Calculated properties

r2SCAN meta-GGA predicts that Sr₂NpN₃ [Cmc2₁, orthorhombic] has a largest spin moment within a sphere of 1.76 μB and a best other order less best altermagnet of -21 meV per magnetic atom.
r²SCAN+rVV10 gives Gd₄CCl₆ [Pbam, orthorhombic] a largest spin moment within a sphere of 7.07 μB, a mean spin splitting in the top 1 eV of filled states of 0.002 eV, a mean spin splitting in the bottom 1 eV of empty states of 0.002 eV, a largest spin polarisation of a current of 8 % and a best other order less best altermagnet of 0.7 meV per magnetic atom.
r2SCAN meta-GGA gives Nb₃Mn₂Ga₃ [Immm, orthorhombic] a largest spin moment within a sphere of 3.43 μB.
r²SCAN+U gives Ba2Co(AsO4)2 [P-1] a largest spin moment within a sphere of 2.59 μB.